Calculated properties

Calculations on monoclinic La$_{2}$Mn$_{2}$CGe$_{2}$ (C2/m, No. 12) with PET-OMat-S (machine-learned potential) yield a Voigt–Reuss–Hill shear modulus of 41.26 GPa, a VRH-averaged elastic modulus E of 105.0 GPa, a Poisson's ratio (Voigt–Reuss–Hill average) of 0.273, a polycrystalline longitudinal sound velocity of 4.381 km s⁻¹, a speed of sound (shear waves, polycrystal) of 2.449 km s⁻¹ and a Θ$_{D}$ (elastic) of 305.3 K.

With r2SCAN+rVV10, we obtain for tetragonal KIn(C$_{2}$O$_{4}$)$_{2}$·4H$_{2}$O (I4$_{1}$/a, No. 88) a zz component of the K electric-field-gradient tensor in its principal axis system of -1.88 ×10²¹ V/m², a η$_{Q}$(K) of 0.00, a K quadrupolar coupling magnitude of 2.74 MHz, a maximum potassium nuclear quadrupole resonance (NQR) frequency of 1.37 MHz, a zz component of the In electric-field-gradient tensor in its principal axis system of 4.63 ×10²¹ V/m² and a η$_{Q}$(In) of 0.00.

With r2SCAN+rVV10, we obtain for tetragonal Ba$_{2}$Pd$_{4}$Bi$_{3}$Sb (P-4m2, No. 115) a Re(ε) at 633 nm of -4.6 and an imaginary permittivity ε″ at 633 nm of 8.6.

Calculations on orthorhombic Rh$_{2}$In$_{3}$Sn (Fmm2, No. 42) with MACE-MPA-0 (machine-learned potential) yield a B$_{0}$ of 79 GPa.